DFT results

Ir3 Ni1 (I4/mmm), dilute Pb dopant; r2SCAN; heat of solution of Pb 1.89 eV; heat of solution of Pb at saturation 1.89 eV; change of volume by one atom of Pb 7.6 Å³
MgSnF₆ (magnesium hexafluorostannate) (P4/mmm), P4/mmm-ordered, unlike-pair fraction 67%; HSE06 (remark: doubtful: it includes the strain energy of another functional's geometry); energy relative to the Fm-3m order 82.73 meV/atom
Ru9 Sb8 Zn7 (Fm3̄m); r2SCAN; reflectance (450 nm) 45 %; reflectance (550 nm) 44 %; reflectance (633 nm) 40 %; reflectance (650 nm) 39 %
In2 Si1 (P2₁/m); r2SCAN; volume 24.8 Å³ per atom
SrSb2Se4 (Cmcm); r2SCAN+rVV10; distance to the next valence band 0.17 eV
Au1 Sn3 Ti5 (Ima2); r2SCAN; volume 18.6 Å³ per atom
Al2 La4 Zn1 (R3̄m), (101̄1) surface plane, film thickness 13.4 Å; HSE06; calculated band gap 0.00 eV
K4 S5 U1 (I4); r2SCAN+rVV10; electrons per atom (filled shells, K 3p) 6.0; band centre from the valence band top (filled shells, K 3p) -12.68 eV; electrons per atom (filled shells, U 6d) 2.9; electrons per atom (filled shells, U 5f) 2.7; band centre from the valence band top (filled shells, U 5f) -1.04 eV; electrons per atom (filled shells, S 3p) 4.7
MgMn4Ge3 (Pnma); r2SCAN; density 5.99 g/cm³; energy above competing phases 83 meV/atom; cohesive energy 3.43 eV/atom; states at Fermi level 0.51 per eV per atom
K2NiF4-type Ba₂ZrS₄, conduction electrons; r2SCAN + SOC (remark: The undoped crystal's own electrons and holes change the coefficient by 10 μV/K or more up to 10¹⁸ per cm³ at 900 K, and the second set's often at heavier doping and lower temperature too. Those values hang on the gap, and on giving electrons and holes the same relaxation time. r2SCAN usually makes a gap too narrow. HSE06 gives these bands a gap of 1.35 eV); Seebeck coefficient at 600 K (doping 1e+18 per cm³) -512 μV/K; Seebeck coefficient at 600 K (doping 1e+19 per cm³) -314 μV/K; Seebeck coefficient at 600 K (doping 1e+20 per cm³) -121 μV/K
Na2HgMnCl6 (R3), spins alternating (0001) planes; v2-sregTM; net magnetic moment 0.00 μB per atom
Co4Pd3Ir (Immm); r2SCAN; volume 13.0 Å³ per atom